Computed values

r2SCAN+rVV10 predicts that antifluorite Li2Te in Fm-3m has a conventional cell volume of 270.3 Å³ and a number of formula units Z of 4.
DFT-LDA gives AlAuZr in F-43m, #216 a conventional cell volume (Z = 4) of 238.9 Å³ and a volume per atom of 19.90 Å³.
HSE gives HgTe in P4_2/mnm, #136 a conventional cell volume of 299.7 Å³, a number of formula units Z of 4 and a volume per atom of 37.47 Å³.
r2SCAN+U predicts that BaBi3Fe4O12 in Pm has a conventional cell volume (Z = 1) of 273.8 Å³.
r2SCAN+rVV10 predicts that TiAuCu3Se4 in P-43m, #215 has a conventional cell volume (9 atoms) of 186.6 Å³.
DFT-LDA predicts that CdCaBr4 in C2/m, #12 has a conventional cell volume of 343.3 Å³, a number of formula units Z of 2 and a volume per atom of 28.61 Å³.
r²SCAN predicts that W2Nb3B6 in Cmmm, #65 has a conventional cell volume (Z = 2) of 228.6 Å³ and a volume per atom of 10.39 Å³.
HISS predicts that ZnHgTe2 in P-4m2, #115 has a conventional cell volume of 251.6 Å³, a number of formula units Z of 2 and a volume per atom of 31.45 Å³.
r²SCAN gives tetragonal TiPbO3 in P4mm, #99 a conventional cell volume (Z = 1) of 65.18 Å³.
GGA-PBEsol gives YCsTe3O8 in R-3, #148 a conventional cell volume (hexagonal axes, Z = 6) of 1335 Å³.
r²SCAN gives CuY4Na3Se2S6 in Cm, #8 a conventional cell volume (Z = 2) of 738.9 Å³ and a volume per atom of 23.09 Å³.
r2SCAN+rVV10 gives zinc-blende ZnPo a conventional cell volume of 248.6 Å³, a number of formula units Z of 4 and a volume per atom of 31.08 Å³.
MACE-MPA-0 (machine-learned potential) predicts that HfC in P63/mmc has a conventional cell volume of 56.99 Å³ and a number of atoms in the cell of 4.
r²SCAN gives Al7Ru in P-1, #2 a conventional cell volume (Z = 1) of 120.2 Å³.
MACE-MPA-0 (machine-learned potential) predicts that RuHfSr2O6 in I4/m, #87 has a conventional cell volume (20 atoms) of 265.4 Å³.
GGA-PBEsol gives CuSbSe2 in R3m, #160 a conventional cell volume (hexagonal axes) of 299.7 Å³ and a number of atoms in the cell of 12.
GGA-PBE gives NbBiO4 in I-4m2, #119 a conventional cell volume of 193.0 Å³ and a number of formula units Z of 2.
PET-OMat-S (machine-learned potential) gives PdIrBa2O6 in Fm-3m, #225 (remark: not the ground state) a conventional cell volume (Z = 4) of 567.1 Å³.
MACE-MPA-0 (machine-learned potential) gives L12 Zn3Nb a conventional cell volume (Z = 1) of 61.39 Å³ and a volume per atom of 15.35 Å³.
r2SCAN+rVV10 gives Ni4GeSi in P4/mmm a conventional cell volume of 75.30 Å³ and a number of formula units Z of 1.
r2SCAN+rVV10 gives BeTiGe in P4/nmm, #129 a conventional cell volume (Z = 2) of 79.50 Å³.
r²SCAN gives Hg2Cd4S3Se3 in Cm, #8 a conventional cell volume of 655.2 Å³, a number of atoms in the cell of 24 and a volume per atom of 27.30 Å³.
PET-OMAD-S (machine-learned potential) gives SnSi2O6 in C222 a conventional cell volume of 291.9 Å³ and a number of atoms in the cell of 18.
SevenNet-0 (machine-learned potential) gives InAgCs2Cl6 double perovskite in Fm-3m, #225 a conventional cell volume of 1221 Å³, a number of atoms in the cell of 40 and a volume per atom of 30.52 Å³.
SevenNet-0+D3(BJ) (machine-learned potential) gives MoWS4 in P-6m2, #187 a conventional cell volume of 103.0 Å³ and a number of formula units Z of 1.
r2SCAN+rVV10 gives CoRuSr2Si2 in P-4m2, #115 a conventional cell volume (Z = 1) of 142.8 Å³.
r²SCAN gives Al3Tb in R-3m, #166 a conventional cell volume (hexagonal axes) of 1155 Å³ and a number of formula units Z of 15.
TM gives GeS2 in Pnnm, #58 a conventional cell volume (6 atoms) of 124.1 Å³.
GGA-PBE predicts that Co8YLuB8 in P-4m2, #115 has a conventional cell volume of 173.0 Å³, a number of atoms in the cell of 18 and a volume per atom of 9.610 Å³.
GGA-PBEsol gives IrNi2V3 in C2/m, #12 a conventional cell volume (Z = 2) of 145.7 Å³ and a volume per atom of 12.14 Å³.
r2SCAN+rVV10 gives scheelite-type VYO4 a conventional cell volume (Z = 4) of 280.5 Å³.
r2SCAN+SOC predicts that TiMo3 in Cmmm has a conventional cell volume (8 atoms) of 125.8 Å³.